{"formula": "Sc3BiN (scandium bismuth nitride)", "sg": "R-3m, rhombohedral", "xc": "HSEsol", "volume of the unit cell (hexagonal axes) [Å³]": 262.2, "number of atoms in the cell": 15}
{"formula": "Cd2SeTe", "sg": "P-4m2, tetragonal", "xc": "DFT-LDA", "volume of the unit cell [Å³]": 118.9, "number of formula units Z": 1}
{"formula": "Ag2GaAlO4 (silver gallium aluminum oxide)", "sg": "Pnnm, orthorhombic", "xc": "DFT (PBEsol)", "unit-cell volume [Å³]": 182.9, "number of formula units Z": 2, "volume per atom [Å³]": 11.43}
{"formula": "KYS2", "sg": "P-3m1", "xc": "r2SCAN meta-GGA", "volume of the unit cell (Z = 1) [Å³]": 105.1}